Within r2SCAN+rVV10, Rb3SmSc2Te6 [C2/m] is found to have a nearest neighbours (Sc–Te) of 2.97 Å, a nearest neighbours (Sm–Te) of 3.12 Å and a nearest neighbours (Rb–Te) of 3.53 Å. B1 Cl2 K1 O3 Zn2 [R32] was studied in r2SCAN meta-GGA, where its field gradient Vzz (O) equals -6.28 ×10²¹ V/m², its field gradient's asymmetry (O) equals 0.87, its quadrupole coupling size (O) equals 3.89 MHz, its highest NQR line (O) equals 1.05 MHz, its field gradient Vzz (Cl) equals 9.41 ×10²¹ V/m² and its field gradient's asymmetry (Cl) equals 0.00. Be1 Cs1 I3 [C2/m] was studied in r2SCAN+rVV10, where its elastic constant (C44) equals 7.5 GPa, its elastic constant (C55) equals 4.4 GPa, its elastic constant (C66) equals 10.3 GPa, its elastic constant (C15) equals 1.0 GPa, its elastic constant (C25) equals -0.2 GPa and its elastic constant (C35) equals 1.3 GPa. Within r2SCAN meta-GGA, Ni2 Sc3 Si3 [Cmcm] is found to have an elastic constant (C44) of 90.0 GPa, an elastic constant (C55) of 84.2 GPa and an elastic constant (C66) of 81.9 GPa. AlRhF6 [R-3] was studied in RPA@r2SCAN, where its energy of formation equals -2.68 eV/atom. La1 Na2 Te4 Y1 [P2/m] was studied in DFT (PBEsol) (remark: doubtful), where its mean electronic relative permittivity equals 7.562 and its long-wavelength refractive index (mean over directions) equals 2.750. Fe5 Pd6 Pt1 [Immm] was studied in r2SCAN meta-GGA, where its elastic constant (C11) equals 231 GPa, its elastic constant (C12) equals 156 GPa, its elastic constant (C13) equals 162 GPa, its elastic constant (C22) equals 260 GPa, its elastic constant (C23) equals 154 GPa and its elastic constant (C33) equals 230 GPa. Within rev-vdW-DF2, Pt(W) in D019 WIr3 (on 1 of 6 sublattice sites) is found to have a density of states within about 0.4 eV of the Fermi level of 0.690 states/eV per atom. V(O) in fresnoite (Ba2TiSi2O8) (at (0, 0, 0.78) on Wyckoff site 2a, growth optimized to form this defect) was studied in r2SCAN with HSE06 band edges (remark: further charges may be stable), where its formation energy with Fermi level in mid gap equals -1.67 eV. Within r2SCAN with HSE06 band edges, F(S) in Cd1 S2 Zn1 [P-4m2] is found to have a unpaired electrons (charge +1) of 0.00, a unpaired electrons (charge 0) of 1 and a unpaired electrons (charge -1) of 0.00. Within r2SCAN+rVV10 shifted to the HSE06 gap, C4H9NO4S [Pc] is found to have a refractive index at long wavelengths of 1.63, an electronic permittivity of 2.66, a refractive index at 589 nm of 1.65, a birefringence at long wavelengths of 0.108, a birefringence at 589 nm of 0.114 and a Abbe number of 53. Cl10 Co1 W2 [Cc] was studied in r2SCAN+U+rVV10, where its elastic constant (C11) equals 36.1 GPa, its elastic constant (C12) equals 11.7 GPa, its elastic constant (C13) equals 5.6 GPa, its elastic constant (C22) equals 55.9 GPa, its elastic constant (C23) equals 6.6 GPa and its elastic constant (C33) equals 25.9 GPa. Nb1 Se3 [P21/m] was studied in r2SCAN+rVV10, where its elastic constant (C11) equals 56.7 GPa, its elastic constant (C12) equals 18.6 GPa, its elastic constant (C13) equals 25.8 GPa, its elastic constant (C22) equals 162 GPa, its elastic constant (C23) equals 23.1 GPa and its elastic constant (C33) equals 92.6 GPa. Ni3 O11 P3 [P21/c] was studied in Boltzmann equation in r2SCAN+U, where its share of the lattice thermal conductivity that is tunnelling between modes at 300 K by the Boltzmann equation in r2SCAN+U equals 10.67 % and its mean width of the phonons, as a share of their frequency, at 300 K by the Boltzmann equation in r2SCAN+U equals 1.55 %. Within DFT-LDA, Co1 Ga1 Ge1 [Pnma] is found to have a density of states within about 0.4 eV of the Fermi level of 0.595 states/eV per atom. Within r2SCAN meta-GGA, Ag2 Al2 Ga1 [R-3m] is found to have a width of hyperbolic range of 0.00 eV and a mean interband ε2 from 800 to 2500 nm of 76. F-43m InAs(111)A on Fm-3m BaF2(111), fit 2 was studied in r2SCAN+rVV10, where its work of separation equals 0.656 J/m², its shortest distance across equals 2.32 Å and its interface dipole equals 1.18 eV. Within r2SCAN meta-GGA, B1 Ir1 [P-6m2] is found to have a nearest neighbours (Ir–B) of 2.21 Å. Within r2SCAN meta-GGA, Ga3 Mg1 Pt4 Sr2 [P-4m2] is found to have a quadrupole coupling size (Mg) of 1.85 MHz and a highest NQR line (Mg) of 0.555 MHz. Within PBEsol+D3(BJ), Au2AlBO4 [I-4] (remark: doubtful: it includes the strain energy of another functional's geometry) is found to have an energy of formation of -1.39 eV/atom. Within r2SCAN+SOC, Cs2 Pd1 Sb2 [Cmcm] (remark: The undoped crystal's own electrons and holes change the coefficient by 10 μV/K or more up to 10¹⁹ per cm³ at 900 K, and the second set's often at heavier doping and lower temperature too. Those values, of which some even have their sign reversed, hang on the gap, and on giving electrons and holes the same relaxation time. HSE06 gives these bands a gap of 1.23 eV) is found to have a undoped conductivity over relaxation time (a, 600 K) of 0.0027 ×10¹⁸ per Ω m s, a undoped conductivity over relaxation time (a, 900 K) of 0.097 ×10¹⁸ per Ω m s, a undoped conductivity over relaxation time (b, 600 K) of 0.00060 ×10¹⁸ per Ω m s, a undoped conductivity over relaxation time (b, 900 K) of 0.020 ×10¹⁸ per Ω m s, a undoped conductivity over relaxation time (c, 600 K) of 0.0018 ×10¹⁸ per Ω m s and a undoped conductivity over relaxation time (c, 900 K) of 0.062 ×10¹⁸ per Ω m s. Within r2SCAN+U, Ag1 Cu3 Ni4 O12 [Im-3] is found to have a magnetisation of 0.13 T and a spin polarisation at Fermi level of 100 %. Within strained cells' stresses (r2SCAN), Cd1 Rb2 Sb6 Sn2 Zn2 [I-42m] (temperature: 600, bands: hse06, carriers: holes, doping: 19) is found to have a longitudinal modulus, as AMSET was given it of 67 GPa. Within PET-OMat-S (machine-learned potential), Ni2 Se1 Te1 Y7 [Imm2] is found to have a shear modulus (Hill average) of 31.68 GPa, a Young's modulus (Hill average) of 80.82 GPa, a highest zone-centre vibration of the computed cell of 168.7 cm⁻¹, an energy of mixing from Y7Ni2Te2 and Y7Ni2Se2 in the Imm2 structure of -1.344 meV/atom, a Poisson's ratio (Hill average) of 0.276 and a longitudinal speed of sound in a polycrystal of 4.270 km/s.